Tl2CdBr8 [P-3]
functional: rev-vdW-DF2
unit cell volume (Z = 1): 403.9 Å³
volume per atom: 36.72 Å³

KY2CuS4 [Cmcm]
functional: DFT-r2SCAN
unit cell volume (Z = 4): 728.0 Å³

ordered Hg0.5Cd0.5S0.5Te0.5 [P3m1]
functional: PET-OMat-S (machine-learned potential)
unit cell volume (4 atoms): 125.6 Å³

GaMg2AgO4 [I-42m]
functional: DFT-PBEsol
unit cell volume: 201.7 Å³
number of atoms in the cell: 16

W2CuTbO8 [P-1]
functional: DFT-r2SCAN
unit cell volume: 296.4 Å³
number of atoms in the cell: 24

ordered Ba0.5Ca0.5ZrO3 [Pm]
functional: DFT (LDA)
unit cell volume: 141.1 Å³
number of atoms in the cell: 10

CdRh2Ba [R-3m]
functional: DFT-PBEsol
remark: doubtful: it relaxed to a cell whose proportions differ from the given one's by over 8%
unit cell volume (hexagonal axes, 12 atoms): 297.2 Å³

W2MoReTe8 [Pm]
functional: DFT (LDA)
unit cell volume: 295.9 Å³
number of formula units Z: 1

SnH2·NH3·H2O [P21]
functional: r2SCAN+rVV10
unit cell volume (Z = 2): 212.0 Å³

Al2InCl7 [C2]
functional: DFT-r2SCAN
unit cell volume: 612.2 Å³
number of formula units Z: 2
volume per atom: 30.61 Å³

Ca3Pd3Sn8 [C2/m]
functional: DFT-r2SCAN
unit cell volume: 672.0 Å³
number of atoms in the cell: 28

WCo6 [I4/mmm]
functional: PET-OMat-S (machine-learned potential)
unit cell volume: 162.6 Å³
number of atoms in the cell: 14

Mo2HfO8 [P-3m1]
functional: r2SCAN+rVV10
remark: doubtful: it relaxed to a cell whose proportions differ from the given one's by over 8%
unit cell volume (Z = 1): 165.5 Å³
volume per atom: 15.04 Å³

InIr3S6 [R3]
functional: DFT-r2SCAN
unit cell volume (hexagonal axes, 30 atoms): 530.1 Å³
volume per atom: 17.67 Å³

Ca5Sn3 [I4/mcm]
functional: DFT-r2SCAN
unit cell volume (32 atoms): 1024 Å³

Ba6Rb2Sb5HO [I4/mcm]
functional: r2SCAN+rVV10
unit cell volume (Z = 4): 2185 Å³

WTa3Se6 [R3]
functional: DFT-PBEsol
unit cell volume (hexagonal axes, Z = 3): 591.8 Å³
volume per atom: 19.73 Å³

Hf2CN [I41/amd]
functional: DFT-r2SCAN
unit cell volume (16 atoms): 192.8 Å³

ordered Zr0.2Ti0.8Fe [P4/mmm]
functional: DFT-PBEsol
unit cell volume (10 atoms): 129.7 Å³
volume per atom: 12.97 Å³

Chevrel-phase Mo6LiSe8
functional: GFN1-xTB (tight binding)
unit cell volume (hexagonal axes, Z = 3): 926.2 Å³
volume per atom: 20.58 Å³

WC-type VN
functional: DFT (LDA)
unit cell volume: 16.33 Å³
number of atoms in the cell: 2
volume per atom: 8.166 Å³

B1 ZrN
functional: DFT-PBE
unit cell volume: 97.10 Å³
number of atoms in the cell: 8
volume per atom: 12.14 Å³

Pu2Pd2In [P4/mbm]
functional: DFT (LDA)
remark: not the ground state
unit cell volume: 208.2 Å³
number of formula units Z: 2
volume per atom: 20.82 Å³

tetragonal WSi2
functional: SCAN
unit cell volume (Z = 2): 79.64 Å³
volume per atom: 13.27 Å³